With full matrix elements in PBEsol, on HSE06's bands, we obtain for CdBe5Se6 (cadmium beryllium selenide) (No. 157) (carriers: holes) a mobility of holes computed using the full matrix elements of 150 cm²/Vs.